{"formula": "VTiO4", "sg": "Cmmm", "xc": "CHGNet 0.3.0 (machine-learned potential)", "unit-cell volume [Å³]": 126.1, "number of atoms in the cell": 12}
{"formula": "TlCuSe", "sg": "P63/mmc", "xc": "HSE06", "unit-cell volume [Å³]": 145.9, "number of formula units Z": 2}